Pa3Rh3Sb4 (I-43d), C on Sb's site, in the growth that favours it most; r2SCAN with HSE06 band edges; formation energy with Fermi level in mid gap 3.58 eV
diamond-cubic Ge (Fd-3m), Ga on Ge's site next to interstitial F; HSE06 (remark: shallow levels aren't counted); highest stable charge 0 e; lowest stable charge -2 e